First-principles data

With vdW-DF-cx, we obtain for HfMnO₃ (space group R3̄, rhombohedral) a total magnetic moment of 0.00 μB per formula unit.
Calculations on AsCrF₆ (space group R3̄, rhombohedral) with PBEsol+U (remark: another spin order may be lower) yield a total spin moment per formula unit of 3.00 μB.
With r2SCAN+rVV10, we obtain for sodium lanthanum disulfide (space group R3̄m, rhombohedral) a total magnetic moment per formula unit of 0.00 μB.
With r²SCAN, we obtain for BaPt₂Sr (space group P6̄m2, hexagonal) a net magnetic moment of 0.00 μB/formula unit.
Calculations on BrCl₃O₃Ta₂ (space group C2/m, monoclinic) with r2SCAN+D4 yield a total magnetic moment per formula unit of 0.00 μB.
Calculations on AlInO₃ (space group P6₃/mmc, hexagonal) with r2SCAN+rVV10 yield a total magnetic moment per formula unit of 0.00 μB.
With PBEsol, we obtain for CaGe (space group Cmcm, orthorhombic) a total spin moment per formula unit of 0.00 μB.
With r²SCAN, we obtain for LaAu2GaSi (space group I4mm) a net magnetic moment of 0.00 μB/formula unit.